Calculated properties

ThCr2Si2-type Co2PrP2 | r2SCAN | plasma frequency 4.42 eV | rms Fermi velocity 5.00 ×10⁵ m/s | resistivity times mean free path 12.9 ×10⁻¹⁶ Ω m² | lowest plasma frequency 4.26 eV | highest plasma frequency 4.73 eV | resistivity times mean free path along best axis 11.4 ×10⁻¹⁶ Ω m²
orthorhombic Sc2SbSe (Pmmn, orthorhombic) | r2SCAN | plasma frequency 3.30 eV | rms Fermi velocity 4.76 ×10⁵ m/s | resistivity times mean free path 21.8 ×10⁻¹⁶ Ω m² | lowest plasma frequency 2.79 eV | highest plasma frequency 3.97 eV | resistivity times mean free path along best axis 14.7 ×10⁻¹⁶ Ω m²
Ta2NiSe6 (C2/m) | r2SCAN+rVV10 | plasma frequency 1.90 eV | rms Fermi velocity 4.04 ×10⁵ m/s | resistivity times mean free path 60.6 ×10⁻¹⁶ Ω m² | lowest plasma frequency 0.33 eV | highest plasma frequency 3.13 eV | resistivity times mean free path along best axis 23.3 ×10⁻¹⁶ Ω m²
cubic Co2V4N (Fd-3m, cubic) | r2SCAN | plasma frequency 2.09 eV | rms Fermi velocity 1.62 ×10⁵ m/s | resistivity times mean free path 20.9 ×10⁻¹⁶ Ω m² | spin polarisation of current 0.0 %
ScIr5P (P4/mmm) | r2SCAN | plasma frequency 5.01 eV | rms Fermi velocity 4.62 ×10⁵ m/s | resistivity times mean free path 10.1 ×10⁻¹⁶ Ω m² | lowest plasma frequency 4.65 eV | highest plasma frequency 5.18 eV | resistivity times mean free path along best axis 10.1 ×10⁻¹⁶ Ω m²
orthorhombic Mo3WTa2 (Cmmm, orthorhombic) | r2SCAN | plasma frequency 7.18 eV | rms Fermi velocity 8.40 ×10⁵ m/s | resistivity times mean free path 8.39 ×10⁻¹⁶ Ω m² | lowest plasma frequency 6.89 eV | highest plasma frequency 7.47 eV | resistivity times mean free path along best axis 7.85 ×10⁻¹⁶ Ω m²
tetragonal Co2NdBaO5 (P4/mmm, tetragonal) | r2SCAN+U | plasma frequency 2.51 eV | rms Fermi velocity 5.56 ×10⁵ m/s | resistivity times mean free path 44.6 ×10⁻¹⁶ Ω m² | lowest plasma frequency 0.14 eV | highest plasma frequency 3.07 eV | resistivity times mean free path along best axis 29.8 ×10⁻¹⁶ Ω m²
tetragonal AgPd2Nb (P4/mmm, tetragonal) | r2SCAN | plasma frequency 5.84 eV | rms Fermi velocity 6.09 ×10⁵ m/s | resistivity times mean free path 9.58 ×10⁻¹⁶ Ω m² | lowest plasma frequency 5.37 eV | highest plasma frequency 6.07 eV | resistivity times mean free path along best axis 8.65 ×10⁻¹⁶ Ω m²
rhombohedral Al8Sc3La (R3m, rhombohedral) | r2SCAN | plasma frequency 3.10 eV | rms Fermi velocity 3.49 ×10⁵ m/s | resistivity times mean free path 19.4 ×10⁻¹⁶ Ω m² | lowest plasma frequency 2.68 eV | highest plasma frequency 3.29 eV | resistivity times mean free path along best axis 17.4 ×10⁻¹⁶ Ω m²
tetragonal Al2PdCr (P4/mmm, tetragonal) | r2SCAN | plasma frequency 3.56 eV | rms Fermi velocity 4.86 ×10⁵ m/s | resistivity times mean free path 20.3 ×10⁻¹⁶ Ω m² | lowest plasma frequency 3.39 eV | highest plasma frequency 3.64 eV | resistivity times mean free path along best axis 19.8 ×10⁻¹⁶ Ω m²
Ba6P2I3Cl (C2/m) | r2SCAN+rVV10 | plasma frequency 2.83 eV | rms Fermi velocity 5.41 ×10⁵ m/s | resistivity times mean free path 34.4 ×10⁻¹⁶ Ω m² | lowest plasma frequency 2.52 eV | highest plasma frequency 3.02 eV | resistivity times mean free path along best axis 31.3 ×10⁻¹⁶ Ω m²
tetragonal Ir3MnY2Ge4 (P-4m2, tetragonal) | r2SCAN | plasma frequency 3.06 eV | rms Fermi velocity 3.46 ×10⁵ m/s | resistivity times mean free path 20.2 ×10⁻¹⁶ Ω m² | lowest plasma frequency 1.78 eV | highest plasma frequency 3.54 eV | resistivity times mean free path along best axis 15.7 ×10⁻¹⁶ Ω m²
tetragonal PtNi2Cr (I-4m2, tetragonal) | r2SCAN | plasma frequency 3.89 eV | rms Fermi velocity 2.73 ×10⁵ m/s | resistivity times mean free path 9.47 ×10⁻¹⁶ Ω m² | lowest plasma frequency 3.30 eV | highest plasma frequency 4.15 eV | resistivity times mean free path along best axis 8.83 ×10⁻¹⁶ Ω m²
rhombohedral HgAg6F12 (R-3, rhombohedral) | r2SCAN | plasma frequency 0.77 eV | rms Fermi velocity 0.93 ×10⁵ m/s | resistivity times mean free path 86.6 ×10⁻¹⁶ Ω m² | lowest plasma frequency 0.70 eV | highest plasma frequency 0.89 eV | resistivity times mean free path along best axis 66.6 ×10⁻¹⁶ Ω m²
hexagonal Sn3IrCo2Sc3 (P-62m, hexagonal) | r2SCAN | plasma frequency 2.06 eV | rms Fermi velocity 2.67 ×10⁵ m/s | resistivity times mean free path 33.1 ×10⁻¹⁶ Ω m² | lowest plasma frequency 1.39 eV | highest plasma frequency 2.99 eV | resistivity times mean free path along best axis 17.7 ×10⁻¹⁶ Ω m²
SrIr12B6 (R-3m) | r2SCAN | plasma frequency 2.86 eV | rms Fermi velocity 2.48 ×10⁵ m/s | resistivity times mean free path 16.5 ×10⁻¹⁶ Ω m² | lowest plasma frequency 2.73 eV | highest plasma frequency 3.11 eV | resistivity times mean free path along best axis 16.4 ×10⁻¹⁶ Ω m²
monoclinic NpMnNa2Te4 (P2/m, monoclinic) | r2SCAN+rVV10 | plasma frequency 1.65 eV | rms Fermi velocity 2.97 ×10⁵ m/s | resistivity times mean free path 58.6 ×10⁻¹⁶ Ω m² | lowest plasma frequency 0.84 eV | highest plasma frequency 2.22 eV | resistivity times mean free path along best axis 38.3 ×10⁻¹⁶ Ω m²
monoclinic Ga3Zr4Sc2N3 (C2/c, monoclinic) | r2SCAN | plasma frequency 3.22 eV | rms Fermi velocity 5.00 ×10⁵ m/s | resistivity times mean free path 25.0 ×10⁻¹⁶ Ω m² | lowest plasma frequency 2.09 eV | highest plasma frequency 3.66 eV | resistivity times mean free path along best axis 20.1 ×10⁻¹⁶ Ω m²
monoclinic Ir2Ru3La8 (C2/m, monoclinic) | r2SCAN | plasma frequency 1.93 eV | rms Fermi velocity 3.69 ×10⁵ m/s | resistivity times mean free path 52.4 ×10⁻¹⁶ Ω m² | lowest plasma frequency 1.79 eV | highest plasma frequency 2.02 eV | resistivity times mean free path along best axis 48.5 ×10⁻¹⁶ Ω m²
hexagonal In3AuYb3Ge2 (P-62m, hexagonal) | r2SCAN | plasma frequency 2.15 eV | rms Fermi velocity 3.23 ×10⁵ m/s | resistivity times mean free path 36.7 ×10⁻¹⁶ Ω m² | lowest plasma frequency 1.97 eV | highest plasma frequency 2.23 eV | resistivity times mean free path along best axis 35.2 ×10⁻¹⁶ Ω m²
monoclinic Cu2Pt8Sb (C2/m, monoclinic) | r2SCAN | plasma frequency 3.19 eV | rms Fermi velocity 2.70 ×10⁵ m/s | resistivity times mean free path 15.8 ×10⁻¹⁶ Ω m² | lowest plasma frequency 3.08 eV | highest plasma frequency 3.35 eV | resistivity times mean free path along best axis 14.9 ×10⁻¹⁶ Ω m²
monoclinic Au2CoLa6 (P2_1/c, monoclinic) | r2SCAN | plasma frequency 1.88 eV | rms Fermi velocity 2.18 ×10⁵ m/s | resistivity times mean free path 32.8 ×10⁻¹⁶ Ω m² | lowest plasma frequency 1.67 eV | highest plasma frequency 2.02 eV | resistivity times mean free path along best axis 28.6 ×10⁻¹⁶ Ω m²
monoclinic AgMg6Sc3 (P2_1/m, monoclinic) | r2SCAN | plasma frequency 2.78 eV | rms Fermi velocity 3.48 ×10⁵ m/s | resistivity times mean free path 24.0 ×10⁻¹⁶ Ω m² | lowest plasma frequency 2.53 eV | highest plasma frequency 3.07 eV | resistivity times mean free path along best axis 19.9 ×10⁻¹⁶ Ω m²
orthorhombic ZrSc2Y (Amm2, orthorhombic) | r2SCAN | plasma frequency 2.97 eV | rms Fermi velocity 2.55 ×10⁵ m/s | resistivity times mean free path 14.7 ×10⁻¹⁶ Ω m² | lowest plasma frequency 1.90 eV | highest plasma frequency 3.44 eV | resistivity times mean free path along best axis 10.7 ×10⁻¹⁶ Ω m²
Ca2MgPt4Si3 (P-4m2) | r2SCAN | plasma frequency 4.41 eV | rms Fermi velocity 5.22 ×10⁵ m/s | resistivity times mean free path 13.9 ×10⁻¹⁶ Ω m² | lowest plasma frequency 3.22 eV | highest plasma frequency 4.90 eV | resistivity times mean free path along best axis 11.0 ×10⁻¹⁶ Ω m²
triclinic Zn9Cu2Ni (P-1, triclinic) | r2SCAN | plasma frequency 7.84 eV | rms Fermi velocity 11.1 ×10⁵ m/s | resistivity times mean free path 9.25 ×10⁻¹⁶ Ω m² | lowest plasma frequency 7.67 eV | highest plasma frequency 8.14 eV | resistivity times mean free path along best axis 8.78 ×10⁻¹⁶ Ω m²
monoclinic Zr2Te (C2/m, monoclinic) | r2SCAN | plasma frequency 2.19 eV | rms Fermi velocity 3.01 ×10⁵ m/s | resistivity times mean free path 33.8 ×10⁻¹⁶ Ω m² | lowest plasma frequency 2.09 eV | highest plasma frequency 2.28 eV | resistivity times mean free path along best axis 31.5 ×10⁻¹⁶ Ω m²
ZrVAl6 (P4/mmm) | r2SCAN | plasma frequency 2.76 eV | rms Fermi velocity 4.28 ×10⁵ m/s | resistivity times mean free path 29.3 ×10⁻¹⁶ Ω m² | lowest plasma frequency 2.25 eV | highest plasma frequency 2.99 eV | resistivity times mean free path along best axis 25.8 ×10⁻¹⁶ Ω m²
orthorhombic CoMnMo (Imma, orthorhombic) | r2SCAN | plasma frequency 3.38 eV | rms Fermi velocity 3.07 ×10⁵ m/s | resistivity times mean free path 14.3 ×10⁻¹⁶ Ω m² | lowest plasma frequency 3.30 eV | highest plasma frequency 3.46 eV | resistivity times mean free path along best axis 14.0 ×10⁻¹⁶ Ω m²
Mg2IrAg (P4/mmm) | r2SCAN | plasma frequency 6.26 eV | rms Fermi velocity 9.10 ×10⁵ m/s | resistivity times mean free path 11.7 ×10⁻¹⁶ Ω m² | lowest plasma frequency 3.70 eV | highest plasma frequency 7.21 eV | resistivity times mean free path along best axis 8.93 ×10⁻¹⁶ Ω m²
hexagonal NiZrP (P6_3/mmc, hexagonal) | r2SCAN | plasma frequency 4.06 eV | rms Fermi velocity 4.07 ×10⁵ m/s | resistivity times mean free path 13.1 ×10⁻¹⁶ Ω m² | lowest plasma frequency 3.84 eV | highest plasma frequency 4.46 eV | resistivity times mean free path along best axis 11.9 ×10⁻¹⁶ Ω m²
Sc3FeIn3Ge2 (P-62m) | r2SCAN | plasma frequency 1.68 eV | rms Fermi velocity 2.11 ×10⁵ m/s | resistivity times mean free path 38.7 ×10⁻¹⁶ Ω m² | lowest plasma frequency 1.55 eV | highest plasma frequency 1.93 eV | resistivity times mean free path along best axis 30.2 ×10⁻¹⁶ Ω m²